Calculated properties

intermetallic V₂Fe₃Co₄ [C2/m]
functional: HSE06
calculated bandgap: 0.00 eV

Ca2 P2 S6 [P2₁/c], Va_{Ca} center, in the growth that favours it most
functional: r²SCAN with HSE06 band edges
remark: further charges may be stable
energy of formation for net charge 0 with the electron chemical potential at the VBM: 2.55 eV
energy of formation for net charge -2 with the electron chemical potential at the VBM: 4.09 eV